DFT results

Task: estimate the r2SCAN+rVV10 result for trigonal ZnGe$_{2}$S$_{3}$ in P3m1, No. 156.
Answer: total magnetic moment 0.00 μB/formula unit

Task: estimate the r2SCAN meta-GGA result for tetragonal Nb$_{2}$Ni in P4$_{2}$/mnm, No. 136.
Answer: total magnetic moment 0.4 μB per formula unit

Task: estimate the AM05 result for cubic Ti$_{3}$Mn in Pm$\bar{3}$m, No. 221 (remark: another spin order may be lower).
Answer: net magnetic moment 1.93 μB per formula unit

Task: estimate the DFT-LDA result for tetragonal CrPtPd$_{6}$ in P4/mmm, No. 123 (remark: other calculations of this phase find no net moment).
Answer: magnetic moment per formula unit 2.15 μB

Task: estimate the r2SCAN meta-GGA result for orthorhombic Mn$_{3}$Ni$_{5}$ in Cmmm, No. 65.
Answer: magnetic moment per formula unit 5.90 μB

Task: estimate the r2SCAN+rVV10 result for tetragonal EuZnSb$_{2}$ in P4/nmm, No. 129.
Answer: total magnetic moment per formula unit 0.00 μB

Q: What does r2SCAN+U+rVV10 give for triclinic CoCO$_{3}$F in P$\bar{1}$, No. 2?
A: The net magnetic moment is 0.17 μB per formula unit.

Q: What does DFT (PBEsol) give for trigonal Ni$_{2}$Au in P$\bar{3}$m1, No. 164 (remark: another spin order may be lower)?
A: The total magnetization is 1.20 μB per formula unit.

Task: estimate the rMGGAC result for NbMnIn in P63/mmc (remark: another spin order may be lower).
Answer: net moment 2.63 μB/formula unit

Task: estimate the r2SCAN meta-GGA result for cubic Lu$_{3}$GaC in Pm$\bar{3}$m, No. 221.
Answer: magnetic moment 0.00 μB per formula unit

Q: What does HSEsol give for orthorhombic LaSb$_{3}$Te$_{7}$Se$_{2}$ in C222$_{1}$, No. 20?
A: The magnetic moment per formula unit is 0.00 μB.

Task: estimate the HSE06 hybrid DFT result for rhombohedral CsTbS$_{2}$ in R$\bar{3}$m, No. 166 (remark: other calculations of this phase find no net moment).
Answer: magnetic moment per formula unit 6.0 μB

Q: What does r2SCAN meta-GGA give for Rh3Co2 in I4/mmm (remark: another spin order may be lower)?
A: The total spin moment is 6.97 μB per formula unit.

Task: estimate the r2SCAN meta-GGA result for tetragonal Pt$_{2}$NiGa in I4/mmm, No. 139 (remark: the magnetic order is undecided).
Answer: net magnetic moment 0.00 μB/formula unit

Task: estimate the r2SCAN meta-GGA result for hexagonal Y$_{2}$NbBe$_{4}$S in P$\bar{6}$m2, No. 187.
Answer: total magnetic moment 0.00 μB per formula unit

Task: estimate the DFT (PBEsol) result for tetragonal CoRu$_{2}$Au in P4/mmm, No. 123 (remark: doubtful; another spin order may be lower).
Answer: total spin moment 0.9 μB/formula unit

Q: What does r2SCAN+rVV10 give for cubic Fe$_{3}$NiPd$_{4}$Al$_{8}$ in Pm$\bar{3}$m, No. 221?
A: The total magnetic moment per formula unit is 1.26 μB.

Task: estimate the r2SCAN+rVV10 result for orthorhombic Y$_{3}$GeSe$_{2}$ in Immm, No. 71.
Answer: total spin moment 0.00 μB/formula unit

Q: What does r2SCAN meta-GGA give for hexagonal Ca$_{3}$La$_{2}$Sb$_{3}$As in P6$_{3}$/mcm, No. 193?
A: The magnetic moment per formula unit is 0.00 μB.

Q: What does r2SCAN+rVV10 give for GeNF in Iba2?
A: The magnetic moment per formula unit is 0.00 μB.

Q: What does r2SCAN meta-GGA give for orthorhombic Mg$_{2}$SnS$_{4}$ in Pnma, No. 62?
A: The net moment per formula unit is 0.00 μB.

Task: estimate the r2SCAN meta-GGA result for tetragonal La$_{8}$Ge$_{5}$S in I$\bar{4}$, No. 82.
Answer: total spin moment per formula unit 0.00 μB

Q: What does r2SCANh give for hexagonal LaPtAs in P6$_{3}$/mmc, No. 194?
A: The total spin moment per formula unit is 0.00 μB.

Q: What does r2SCAN meta-GGA give for cubic CdO$_{2}$?
A: The magnetic moment per formula unit is 0.00 μB.